DFT results

Crystal & Space group & Theory & Fermi velocity v$_{F}$ [10⁵ m/s] \\
\hline
tetragonal Sc$_{5}$Tl$_{3}$ & I4/mcm & DFT-r2SCAN & 1.79 \\